{"compound": "Sb2 Ta1 W1", "space_group": "P6̄m2", "method": "DFT-PBE", "volume of the conventional unit cell (Z = 1) [Å³]": 82.66}
{"compound": "Fe1 Mn1 Sb1", "space_group": "Pnma", "method": "DFT-r2SCAN", "unit cell volume [Å³]": 213.4, "number of atoms in the cell": 12}
{"compound": "ScTiO", "space_group": "P4/nmm", "method": "r2SCAN+rVV10", "conventional cell volume [Å³]": 79.38, "number of atoms in the cell": 6, "volume per atom [Å³]": 13.23}
{"compound": "Ag1 Cd1 F1 Se1", "space_group": "P4/nmm", "method": "N12", "volume of the unit cell (Z = 2) [Å³]": 138.1, "volume per atom [Å³]": 17.27}
{"compound": "AgAl3", "space_group": "Pm-3m", "method": "WC", "unit-cell volume (Z = 1) [Å³]": 66.42, "volume per atom [Å³]": 16.60}
{"compound": "Bi1 Cs4 O5 Sb1", "space_group": "Cm", "method": "DFT-r2SCAN", "cell volume (22 atoms) [Å³]": 612.9}
{"compound": "chalcopyrite magnesium silicon arsenide", "method": "PET-OMAD-S (machine-learned potential)", "unit-cell volume (16 atoms) [Å³]": 374.0}
{"compound": "Hf2Cr3Fe", "space_group": "R-3m", "method": "DFT-PBEsol", "conventional cell volume (hexagonal axes) [Å³]": 251.3, "number of atoms in the cell": 18}
{"compound": "N8 Y4 Zr3", "space_group": "P4₁32", "method": "DFT-r2SCAN", "cell volume [Å³]": 858.0, "number of formula units Z": 4, "volume per atom [Å³]": 14.30}
{"compound": "H2 Mg2 Ru1", "space_group": "I4/mmm", "method": "DFT-r2SCAN", "volume of the unit cell (Z = 2) [Å³]": 111.4, "volume per atom [Å³]": 11.14}
{"compound": "Mn1 Ni1 O2", "space_group": "P2/m", "method": "LAK", "conventional cell volume [Å³]": 41.02, "number of formula units Z": 1}
{"compound": "MgNi2Ga2", "space_group": "P-3m1", "method": "DFT-HSE06", "cell volume (5 atoms) [Å³]": 72.25}
{"compound": "K1 O2 S1 V1", "space_group": "P4mm", "method": "PET-OMat-S (machine-learned potential)", "volume of the unit cell (5 atoms) [Å³]": 87.51}
{"compound": "Fe1 Ni1", "space_group": "Pm3̄m", "method": "DFT-PBEsol", "cell volume V [Å³]": 22.33, "number of atoms in the cell": 2}
{"compound": "Br3 Cl2 Sc1", "space_group": "C2/m", "method": "r2SCAN+rVV10", "volume of the conventional unit cell (12 atoms) [Å³]": 334.3}
{"compound": "ScNbRu2Si2", "space_group": "Pmn21", "method": "PET-OMat-S (machine-learned potential)", "unit cell volume (Z = 2) [Å³]": 186.2}
{"compound": "Co6 Ta1 Ti5", "space_group": "Cmmm", "method": "EAM (force field)", "unit cell volume [Å³]": 339.6, "number of formula units Z": 2}
{"compound": "Ir1 Sc1 Zn2", "space_group": "F4̄3m", "method": "DFT-PBE", "conventional cell volume (16 atoms) [Å³]": 253.9}
{"compound": "silver aluminate", "space_group": "P3m1", "method": "DFT-PBEsol", "unit-cell volume [Å³]": 49.18, "number of formula units Z": 1, "volume per atom [Å³]": 12.30}
{"compound": "sodium yttrium sulfide", "space_group": "R3̄m", "method": "DFT-r2SCAN", "volume of the unit cell (hexagonal axes) [Å³]": 270.8, "number of atoms in the cell": 12}
{"compound": "beta-cristobalite silica", "space_group": "Fd3̄m", "method": "DFT-PBEsol", "volume of the conventional unit cell (24 atoms) [Å³]": 411.1}
{"compound": "Cs2 Cu1 I6 Sc1", "space_group": "Fm3̄m", "method": "r2SCAN+rVV10", "volume of the unit cell [Å³]": 1516, "number of formula units Z": 4}
{"compound": "ordered WSnS₂.₅Te₁.₅", "space_group": "P3m1", "method": "rev-vdW-DF2", "volume of the unit cell (12 atoms) [Å³]": 272.8}
{"compound": "Heusler Ru₂HfSn", "method": "DFT-PBE", "unit-cell volume [Å³]": 267.7, "number of formula units Z": 4}
{"compound": "δ′-NbN", "space_group": "P63/mmc", "method": "DFT-PBEsol", "unit cell volume [Å³]": 41.50, "number of formula units Z": 2}
{"compound": "B2 ruthenium monosilicide", "method": "PET-MAD-S 1.6 (machine-learned potential)", "conventional cell volume (2 atoms) [Å³]": 24.74}
{"compound": "palladium diarsenide", "space_group": "C2/c", "method": "DFT (LDA)", "unit cell volume (12 atoms) [Å³]": 226.8}
{"compound": "C1 P1 Ta1 W1", "space_group": "P3m1", "method": "DFT-PBE", "unit-cell volume [Å³]": 64.69, "number of atoms in the cell": 4}
{"compound": "At4 Be1 Zn1", "space_group": "C2", "method": "optPBE-vdW", "volume of the conventional unit cell [Å³]": 499.5, "number of atoms in the cell": 12, "volume per atom [Å³]": 41.62}
{"compound": "Na1 Po1 Se2", "space_group": "I4₁/amd", "method": "PET-MAD-S 1.6 (machine-learned potential)", "unit cell volume [Å³]": 432.7, "number of atoms in the cell": 16}
{"compound": "Ge2 Sb1 Ta1", "space_group": "R3m", "method": "DFT-PBEsol", "volume of the unit cell (hexagonal axes, 12 atoms) [Å³]": 242.0}
{"compound": "Ti2SiN4", "space_group": "P-42m", "method": "DFT-r2SCAN", "conventional cell volume (7 atoms) [Å³]": 85.47}